{"compound": "RhBa6S2Br3", "space_group": "C2/m, No. 12", "method": "r2SCAN+rVV10", "ΔE_hull [meV atom⁻¹]": 16, "E_coh per atom [eV/atom]": 4.31, "D_calc [g/cm^3]": 4.87}
{"compound": "SbHCl6", "space_group": "P-1, No. 2", "method": "r2SCAN+rVV10", "ΔE_hull [meV atom⁻¹]": 19, "E_coh per atom [eV/atom]": 2.45, "D_calc [g/cm^3]": 2.86, "formation enthalpy with spin-orbit coupling [eV/atom]": -0.816}
{"compound": "TiIn2FeO6", "space_group": "P1, No. 1", "method": "r2SCAN+U", "ΔE_hull [meV atom⁻¹]": 52, "D_calc [g/cm^3]": 6.12}
{"compound": "MgZn7O8", "space_group": "Cm", "method": "r²SCAN", "ΔE_hull [meV atom⁻¹]": 12, "E_coh per atom [eV/atom]": 3.96, "D_calc [g/cm^3]": 5.36}
{"compound": "RaAt2", "space_group": "Fm-3m, No. 225", "method": "r2SCAN+rVV10", "ΔE_hull [meV atom⁻¹]": 39, "D_calc [g/cm^3]": 6.68, "formation enthalpy with spin-orbit coupling [eV/atom]": -1.611}
{"compound": "UK2Te3", "space_group": "C2/m, No. 12", "method": "r2SCAN+rVV10", "ΔE_hull [meV atom⁻¹]": 0.0, "E_coh per atom [eV/atom]": 3.79, "D_calc [g/cm^3]": 5.18, "formation enthalpy with spin-orbit coupling [eV/atom]": -1.228}
{"compound": "K3InNp2S6", "space_group": "C2/m", "method": "r2SCAN+rVV10", "ΔE_hull [meV atom⁻¹]": 37, "E_coh per atom [eV/atom]": 4.45, "D_calc [g/cm^3]": 4.76, "formation enthalpy with spin-orbit coupling [eV/atom]": -1.588}
{"compound": "V2PuNa3Se6", "space_group": "C2/m, No. 12", "method": "r²SCAN", "ΔE_hull [meV atom⁻¹]": 6, "E_coh per atom [eV/atom]": 3.94, "D_calc [g/cm^3]": 5.45, "formation enthalpy with spin-orbit coupling [eV/atom]": -1.365}
{"compound": "FeTl2Br2F2", "space_group": "C2/m, No. 12", "method": "r2SCAN+U+rVV10", "ΔE_hull [meV atom⁻¹]": 45, "D_calc [g/cm^3]": 6.74, "formation enthalpy with spin-orbit coupling [eV/atom]": -1.533}
{"compound": "PdNiBi2O6", "space_group": "P21/c, No. 14", "method": "r2SCAN+U", "ΔE_hull [meV atom⁻¹]": 25, "D_calc [g/cm^3]": 9.20, "formation enthalpy with spin-orbit coupling [eV/atom]": -1.016}
{"compound": "PrNaO2", "space_group": "I41/amd, No. 141", "method": "r²SCAN", "remark": "4f levels left out", "ΔE_hull [meV atom⁻¹]": 0.0, "D_calc [g/cm^3]": 5.11}
{"compound": "In5Y3S12", "space_group": "P21/m, No. 11", "method": "r²SCAN", "ΔE_hull [meV atom⁻¹]": 11, "E_coh per atom [eV/atom]": 4.36, "D_calc [g/cm^3]": 4.51}
{"compound": "UNiCaS3", "space_group": "Cmcm, No. 63", "method": "r²SCAN", "ΔE_hull [meV atom⁻¹]": 33, "E_coh per atom [eV/atom]": 5.21, "D_calc [g/cm^3]": 5.91, "formation enthalpy with spin-orbit coupling [eV/atom]": -1.696}
{"compound": "UAg3Br2Cl6", "space_group": "C2/m, No. 12", "method": "r2SCAN+U", "ΔE_hull [meV atom⁻¹]": 34, "D_calc [g/cm^3]": 4.49}
{"compound": "Tl3KRb2Br6", "space_group": "C2/m, No. 12", "method": "r2SCAN+rVV10", "ΔE_hull [meV atom⁻¹]": 23, "E_coh per atom [eV/atom]": 2.99, "D_calc [g/cm^3]": 4.84, "formation enthalpy with spin-orbit coupling [eV/atom]": -1.401}
{"compound": "Ni2CdAsO6", "space_group": "P1, No. 1", "method": "r2SCAN+U", "ΔE_hull [meV atom⁻¹]": 73, "D_calc [g/cm^3]": 6.43}